DFT results

According to r²SCAN, Hf$_{4}$RhCu$_{3}$ (Pmmm) has a Hf 5d orbital occupancy per atom of 3.1, an occupied Hf 5d band centre relative to E$_{F}$ of -2.45 eV, a Rh 4d orbital occupancy per atom of 8.3, an occupied Rh 4d band centre relative to E$_{F}$ of -3.41 eV, a Cu 3d orbital occupancy per atom of 9.6 and an occupied Cu 3d band centre relative to E$_{F}$ of -3.51 eV. According to r²SCAN, Hf6PdTe2 (P-62m) has a Te 5p orbital occupancy per atom of 4.1 and an occupied Te 5p band centre relative to E$_{F}$ of -5.57 eV. According to r²SCAN, Mg$_{3}$TiTa$_{3}$N$_{8}$ (R$\bar{3}$m) has a Ti 3d orbital occupancy per atom of 2.2, an occupied Ti 3d band centre relative to E$_{F}$ of -4.56 eV, a Ta 5d orbital occupancy per atom of 2.8, an occupied Ta 5d band centre relative to E$_{F}$ of -5.36 eV, a N 2p orbital occupancy per atom of 4.4 and an occupied N 2p band centre relative to E$_{F}$ of -4.50 eV. At the r²SCAN level, Sr$_{2}$Ag$_{3}$In$_{4}$Ga (P$\bar{4}$m2) shows a Ga 4s orbital occupancy per atom of 1.2, an occupied Ga 4s band centre relative to E$_{F}$ of -6.28 eV, a Ga 4p orbital occupancy per atom of 2.4 and an occupied Ga 4p band centre relative to E$_{F}$ of -2.91 eV. At the r²SCAN level, Ti$_{3}$VC$_{2}$As$_{2}$ (P3m1) shows an As 4s orbital occupancy per atom of 1.6, an occupied As 4s band centre relative to E$_{F}$ of -11.37 eV, an As 4p orbital occupancy per atom of 3.7 and an occupied As 4p band centre relative to E$_{F}$ of -3.54 eV. At the r²SCAN level, Ca$_{2}$Ir$_{4}$Ge$_{3}$As (P$\bar{4}$m2) shows an As 4s orbital occupancy per atom of 1.6, an occupied As 4s band centre relative to E$_{F}$ of -12.26 eV, an As 4p orbital occupancy per atom of 3.6 and an occupied As 4p band centre relative to E$_{F}$ of -4.76 eV. At the r²SCAN level, intermetallic LaScCu2 (P4/mmm) shows a La 5d orbital occupancy per atom of 2.5, an occupied La 5d band centre relative to E$_{F}$ of -1.70 eV, a La 4f orbital occupancy per atom of 0.2, an occupied La 4f band centre relative to E$_{F}$ of -1.25 eV, a Sc 3d orbital occupancy per atom of 1.9 and an occupied Sc 3d band centre relative to E$_{F}$ of -1.90 eV. According to r2SCAN+rVV10, K$_{2}$NaInCl$_{6}$ (P2$_{1}$/c) has a K 3p orbital occupancy per atom of 6.0, an occupied K 3p band center relative to the valence band maximum of -10.84 eV, an In 5s orbital occupancy per atom of 0.8, an occupied In 5s band center relative to the valence band maximum of -5.66 eV, an In 5p orbital occupancy per atom of 1.4 and a Cl 3p orbital occupancy per atom of 5.6.